## Pd3Pb2As [Cmc21]
r2SCAN+DMFT at 600 K with a fixed double counting results
magnetic-ion contribution to the states at the poorer edge of the DMFT gap (0 if there is no gap or a wide band sets it): 0.00 %

## V4Sr3O12 [Im-3m], double counting: following, bands: pbesol, kelvin: 600
PBEsol+DMFT at 600 K results
magnetic-ion contribution to the states at the poorer edge of the DMFT gap (0 if there is no gap or a wide band sets it): 0.00 %

## Co2Gd3Ge4 [C2/m]
PBEsol+DMFT at 600 K with a fixed double counting results
magnetic-ion contribution to the states at the poorer edge of the DMFT gap (0 if there is no gap or a wide band sets it): 0.00 %

## VMn [Pm-3m], double counting: fixed, bands: r2scan, kelvin: 600
r2SCAN+DMFT at 600 K with a fixed double counting results
magnetic-ion contribution to the states at the poorer edge of the DMFT gap (0 if there is no gap or a wide band sets it): 0.00 %

## CoMn2B2 [Cmmm]
r2SCAN+DMFT at 600 K with a fixed double counting results
magnetic-ion contribution to the states at the poorer edge of the DMFT gap (0 if there is no gap or a wide band sets it): 0.00 %

## Lu2V3Ge4 [Pnma], double counting: fixed, bands: pbesol, kelvin: 600
PBEsol+DMFT at 600 K with a fixed double counting results
magnetic-ion contribution to the states at the poorer edge of the DMFT gap (0 if there is no gap or a wide band sets it): 0.00 %

## Os3Ba4O12 [R-3m], double counting: following, bands: r2scan, kelvin: 300
r2SCAN+DMFT at 300 K results
magnetic-ion contribution to the states at the poorer edge of the DMFT gap (0 if there is no gap or a wide band sets it): 0.00 %

## V11As12 [R-3], double counting: fixed, kelvin: 600
PBEsol+DMFT at 600 K with a fixed double counting results
magnetic-ion contribution to the states at the poorer edge of the DMFT gap (0 if there is no gap or a wide band sets it): 0.00 %